Computed values

With PBEsol, we obtain for FePt5 (C2/m) a cell volume of 174.9 Å³, a number of formula units Z of 2 and a volume per atom of 14.57 Å³.
With PBEsol, we obtain for Al1 As2 B1 (#160) a cell volume (hexagonal axes) of 434.5 Å³ and a number of formula units Z of 6.
Calculations on Fe3 Mn1 (#123) with PET-OMat-S (machine-learned potential) yield a cell volume (4 atoms) of 44.93 Å³ and a volume per atom of 11.23 Å³.
With PBEsol, we obtain for Si1 Ti3 (#223) a cell volume of 120.6 Å³, a number of atoms in the cell of 8 and a volume per atom of 15.07 Å³.
With r2SCAN, we obtain for Au1 In3 Pt4 Sr2 (#115) a cell volume of 223.9 Å³ and a number of formula units Z of 1.
With r2SCAN, we obtain for Pd5 Sn1 Y6 (#65) a cell volume of 535.9 Å³ and a number of formula units Z of 2.
With BEEF-vdW, we obtain for Nb3 Pd1 (#123) a cell volume (Z = 1) of 69.87 Å³.
Calculations on Br2 Cl1 K1 (#123) with PBEsol yield a cell volume (Z = 1) of 152.9 Å³.
Calculations on Tl6 Zr1 (#225) with PET-MAD-S 1.6 (machine-learned potential) yield a cell volume of 775.8 Å³ and a number of formula units Z of 4.
With HISS+SOC, we obtain for HgP2 (P63/mmc) (remark: doubtful: it relaxed to a cell whose proportions differ from the given one's by over 8%) a cell volume of 140.1 Å³ and a number of atoms in the cell of 6.
With r2SCAN, we obtain for Cs2MgGeO4 (Pc) a cell volume of 294.1 Å³ and a number of formula units Z of 2.
Calculations on Bi1 Cu3 Ni4 O12 (#204) with r2SCAN+rVV10 yield a cell volume of 370.0 Å³, a number of atoms in the cell of 40 and a volume per atom of 9.250 Å³.